We ran r2SCAN and r2SCAN+rVV10 on monoclinic InSnF₃ (Cm, monoclinic) (remark: signs depend on the cell's orientation) and found that its r42^ion is 15.4 pm/V, its r62^ion is -12.4 pm/V, its r11^ion is -10.5 pm/V, its r23^ion is 5.84 pm/V, its r13^ion is 5.92 pm/V and its r31^ion is -2.76 pm/V.
When Zn5SeS4 (P3m1) is calculated with r²SCAN (remark: signs depend on the cell's orientation), the r33^ion is 0.35 pm/V, the r13^ion is -0.30 pm/V, the r51^ion is -0.27 pm/V and the r22^ion is -0.03 pm/V.
We ran r2SCAN and r2SCAN+rVV10 on rhombohedral Cu₃NbTe₃S (R3m, rhombohedral) (remark: signs depend on the cell's orientation) and found that its r22^ion is 0.26 pm/V, its r33^ion is -0.31 pm/V, its r51^ion is 0.02 pm/V and its r13^ion is 0.38 pm/V.
We ran r²SCAN on orthorhombic GeO₂ (Pna2₁, orthorhombic) (remark: signs depend on the cell's orientation) and found that its r33^ion is -0.28 pm/V, its r23^ion is 0.58 pm/V, its r13^ion is 0.67 pm/V, its r51^ion is 0.30 pm/V and its r42^ion is -0.14 pm/V.
We ran r²SCAN on Na6Pb3P4S16 (R3m) (remark: signs depend on the cell's orientation) and found that its r33^ion is 6.98 pm/V, its r22^ion is 3.46 pm/V, its r13^ion is 3.19 pm/V and its r51^ion is 1.95 pm/V.
We ran r2SCAN and r2SCAN+rVV10 on Ba4GeSiS8 (Pmc21) (remark: signs depend on the cell's orientation) and found that its r42^ion is -0.61 pm/V, its r51^ion is 0.37 pm/V, its r23^ion is -0.19 pm/V, its r13^ion is -0.36 pm/V and its r33^ion is -0.02 pm/V.
We ran r2SCAN and r2SCAN+rVV10 on monoclinic MgGeF₄ (C2, monoclinic) (remark: signs depend on the cell's orientation) and found that its r61^ion is 1.21 pm/V, its r41^ion is -1.13 pm/V, its r43^ion is -1.05 pm/V, its r52^ion is -0.73 pm/V, its r22^ion is 0.00 pm/V and its r12^ion is 0.17 pm/V.
We ran r²SCAN on tetragonal ZnIn₂GeN₄ (I4̄2m, tetragonal) (remark: signs depend on the cell's orientation) and found that its r63^ion is -1.23 pm/V and its r41^ion is -0.73 pm/V.